Calculated properties

formula & space group & theory & cell volume per atom [A^3/atom] \\
\hline
Ba2PdP3 & P21/c & r2SCAN+rVV10 & 24.8 \\